Simulation summary

fluorite-type CrO$_2$ (space group Fm-3m, no. 225) | DFT-LDA | magnetic moment per atom 0.67 μB per atom [measured: CrO2 (rutile, P42/mnm): saturation moment per atom = 0.67 μB (magnetization)]
CaBi$_4$S$_7$ (space group Cm, no. 8), p-type conduction | HSE06 + spin-orbit coupling | thermoelectric power at 300 K and a carrier density of 1e+18 cm⁻³ 420 μV/K | thermoelectric power at 300 K and a carrier density of 1e+19 cm⁻³ 238 μV/K | thermoelectric power at 300 K and a carrier density of 1e+20 cm⁻³ 140 μV/K | thermoelectric power at 300 K and a carrier density of 1e+21 cm⁻³ 66 μV/K
NaMgSb (space group P4/nmm, no. 129) | SevenNet-l3i5 (machine-learned potential) | ΔE$_f$ -0.52 eV/atom
Ca$_5$Te$_4$Se (space group Immm, no. 71) | r²SCAN + spin-orbit coupling | intrinsic conductivity normalised by the relaxation time τ at 900 K 0.00020 ×10¹⁸ per Ω m s
Cs$_2$RbTl$_2$Br$_7$ (space group I4/mmm, no. 139) | r²SCAN+rVV10 | Rb quadrupolar coupling constant C$_Q$ (absolute value) 2.09 MHz | highest-frequency Rb NQR line 1.05 MHz | thallium electric field gradient (V$_{zz}$) 0.46 ×10²¹ V/m² | asymmetry parameter η of the Tl EFG tensor 0.00
Ba$_2$PtCuAl$_4$ (space group Amm2, no. 38) | r²SCAN | asymmetry parameter η of the Cu EFG tensor 0.99 | Cu quadrupolar coupling constant C$_Q$ (absolute value) 7.89 MHz | highest-frequency Cu NQR line 4.54 MHz
Zn5In (space group P4/mmm) | r²SCAN | plasma frequency 9.86 eV | Fermi-surface rms average of v$_F$ 14.7 ×10⁵ m/s | resistivity–mean free path product (ρλ) 7.85 ×10⁻¹⁶ Ω m² | lowest plasma frequency ω$_p$ 9.25 eV | max. plasma freq. 10.15 eV | figure of merit ρλ along the optimal transport axis 7.59 ×10⁻¹⁶ Ω m²
ScP$_3$O$_9$ (space group Cc, no. 9) | r²SCAN | max. k_t² 0.1 % | largest d$_{33}$ over all crystal orientations 0.5 pC/N | highest longitudinal piezoelectric stress constant 0.05 C/m2 | largest thin-film transverse piezoelectric coefficient e31,f 0.06 C/m2 | maximum piezoelectric voltage constant g$_{33}$ 9.6 mV m/N | maximum piezoelectric energy-harvesting FOM (e$_{31}$,f)²/(ε_0ε_r) 0.1 GPa